Computed values

compound  symmetry  case  theory  result
PdZnIn  Cmcm  -  DFT-r2SCAN  width of the hyperbolic frequency range 0.00 eV; interband ε_2 averaged over 800–2500 nm 32
orthorhombic Ca(OH)F  Pmn21  -  r²SCAN + spin-orbit coupling  spin-splitting energy ΔE (VB) 0.00 meV; conduction-electron spin splitting 0.00 meV
trigonal WMoAs2Br2  P3m1  -  DFT (LDA)  average volume per atom 19.2 Å³/atom
delafossite YCuO2  R-3m  +2% (11-20) biaxial strain  DFT-r2SCAN  lowest q = 0 optical phonon frequency ν_opt (minus sign if imaginary) 125.3 cm-1; mean high-frequency relative permittivity 4.581; long-wavelength index of refraction (isotropic average) 2.140
tetragonal Cu3Al  I4/mmm  -  DFT-r2SCAN  perceptual lightness L* 78; CIELAB a* 29; b* coordinate in CIELAB colour space 3; C* (CIELAB color) 29
SbPO4  Cmcm  -  QSGW  computed VBM–CBM gap 6.62 eV
monoclinic Sr2Ca4TeSeS4  C2  -  PET-MAD-S 1.6 (machine-learned potential)  speed of sound (shear waves, polycrystal) 3.112 km s⁻¹; Debye temperature derived from elastic moduli 343.7 K
rhombohedral InNbF6  R-3  -  DFT-r2SCAN  valence-band hole effective mass within the ab plane 2.2 m_0; effective mass of holes in the c direction 1.2 m_0